Simulation summary

| Formula | Space group | System | Theory | Remark | Binding energy E_b (Ba_Hf^{×} + Ca_Hf′′ -> (Ba_Hf–Ca_Hf)′′, > 0 is attractive) [eV] |
|---|---|---|---|---|---|
| monoclinic HfO2 | P2_1/c | substitutional Ca impurity at the Hf site paired with a substitutional Ba impurity at the Hf site | PBE0 | the host may rearrange around Ba_Hf–Ca_Hf(-2); the host may rearrange around Ba_Hf(0) | 1.02 |